With PBEsol+DMFT, we obtain for Ag$_2$V$_3$TiZr$_6$ (I4mm, No. 107) a Sommerfeld constant of 65.06 mJ/(mol K²).